Simulation summary

Task: estimate the DFT-r2SCAN result for CuCs₅Sb₂ (R-3m).
Answer: E_f -0.49 eV per atom

Task: estimate the optB88-vdW result for Al₈N₄AsP₃ (Cm) (remark: doubtful: it includes the strain energy of another functional's geometry).
Answer: E_f -0.96 eV per atom